CsCdUI6 (P312) by r²SCAN+U → V/N 52.6 Å3/atom
CrFe2MnN (P4/mmm) by r²SCAN → average volume of chromium atoms by Bader partitioning 11.3 Å3, average volume of manganese atoms by Bader partitioning 13.6 Å3, average volume of iron atoms by Bader partitioning 11.9 Å3, average volume of nitrogen atoms by Bader partitioning 8.8 Å3
C2PSSc4 (P-6m2) by r²SCAN → Sc 3d projected DOS at the Fermi level (states/eV per Sc atom) 0.080, C 2p projected DOS at the Fermi level (states/eV per C atom) 0.095, P 3p projected DOS at the Fermi level (states/eV per P atom) 0.59, S 3p projected DOS at the Fermi level (states/eV per S atom) 0.028
Al3Co2 (I4/mmm) by r²SCAN (remark: the magnetic order is undecided) → maximum local magnetic moment 0.85 Bohr magnetons, magnetization 0.00 T, absolute spin polarisation at the Fermi level 0.00 %, magnetic energy difference ΔE = E_other − EFM (lowest-energy other order) 0.0 meV per magnetic atom
AgBi2Se3Cl (C2/m) by r²SCAN+rVV10 → modulus of rigidity 13 GPa, Young's modulus 36 GPa
MoNbTi (I4mm) by r²SCAN → Im ε_inter at ħω = 0.5 eV 144, Im ε_inter at ħω = 0.75 eV 54, Im ε_inter at ħω = 1 eV 29, Im ε_inter at ħω = 1.25 eV 26, Im ε_inter at ħω = 1.5 eV 35, Im ε_inter at ħω = 2 eV 28
ordered Ga0.5Al0.5Sb0.5As0.5 (Pmm2) by r²SCAN → V/N 25.9 Å3/atom
Rb2GaNpCl6 (P-1) by r²SCAN+rVV10 shifted to the HSE06 gap → static refractive index n(0) 1.72, high-frequency relative permittivity 2.95, index of refraction at 589 nm 1.75, long-wavelength refractive-index anisotropy 0.032, double refraction for 589 nm light 0.038, Abbe number (νd) 30
MnSnSr (P4/nmm) by r²SCAN → net magnetization 0.00 μB/atom
MoPtAl2 (P4/mmm), -1% biaxial strain in the (001) plane by r²SCAN → lowest zone-center optical phonon frequency (negative if imaginary) 114.4 cm⁻¹
BaNiO5Tm2 (Pnma) by r²SCAN+U shifted to the HSE06 gap (remark: 4f levels left out) → direct optical absorption onset E_onset at 1 μm⁻¹ 4.06 eV, calculated absorption onset energy minus bandgap 0.66 eV, direct optical absorption onset E_onset at 10 μm⁻¹ 4.98 eV, direct optical absorption coefficient α at λ = 589 nm 0.00 per μm, ideal solar cell efficiency for a 0.5 μm thick absorber with direct absorption only 0.2 %
Ca2Cu2In (C2/c) by r²SCAN → CIELAB lightness L* 85, a* (CIELAB colour) -1, b* value 4, C* (CIELAB color) 5
AgF5H4 (I41/a) by r²SCAN shifted to the HSE06 gap → direct optical absorption onset E_onset at 1 μm⁻¹ 6.30 eV, calculated absorption onset energy minus bandgap 1.18 eV, direct optical absorption onset E_onset at 10 μm⁻¹ 8.88 eV, direct optical absorption coefficient α at λ = 589 nm 0.00 per μm, ideal solar cell efficiency for a 0.5 μm thick absorber with direct absorption only 0.0 %
Zn2Pb2SSe3 (P3m1) by MACE-MPA-0 (machine-learned potential) → E_f -0.54 eV per atom
Ba4FeO12Os2Sr (C2/m) by HSE06, harmonic → zero-point vibrational energy calculated with HSE06 54.2 meV atom⁻¹, lowest phonon frequency at cell-doubling wavevectors (HSE06, negative if imaginary) 30 cm⁻¹, maximum phonon frequency (HSE06) 831 cm⁻¹, Sr mean force constant ⟨F⟩ from HSE06 158 N/m, average vibrational frequency of Sr (HSE06) 164 cm⁻¹
C4TaV2W (R3m) by PET-OMat-S (machine-learned potential) → lowest zone-center optical phonon frequency (negative if imaginary) 71.10 cm⁻¹